Calculations on Ag2CuAl (I-4m2) with PET-OMat-S (machine-learned potential) yield a volume of the conventional unit cell of 124.3 Å³, a number of atoms in the cell of 8 and a volume per atom of 15.54 Å³.
With r2SCAN, we obtain for CuAu-ordered copper gallium telluride a volume of the conventional unit cell of 109.3 Å³, a number of atoms in the cell of 4 and a volume per atom of 27.33 Å³.
Calculations on Mn2HgGa (P4/mmm) with r2SCAN yield a volume of the conventional unit cell of 65.08 Å³ and a number of atoms in the cell of 4.
With MACE-MPA-0 (machine-learned potential), we obtain for CaLa2YRu (P4/mmm) a volume of the conventional unit cell of 174.9 Å³ and a number of atoms in the cell of 5.
With HSE06, we obtain for ZrGaInAl (Pmmm) a volume of the conventional unit cell (4 atoms) of 75.54 Å³.
With r2SCAN+D3, we obtain for CuCd(SeO3)2 (P21/c) a volume of the conventional unit cell (40 atoms) of 558.0 Å³ and a volume per atom of 13.95 Å³.
With r2SCAN, we obtain for KLaTi2O6 (P4/mmm) a volume of the conventional unit cell (10 atoms) of 119.2 Å³.
Calculations on SnSiO4 (I41/a) with AM05 yield a volume of the conventional unit cell of 238.0 Å³ and a number of formula units Z of 4.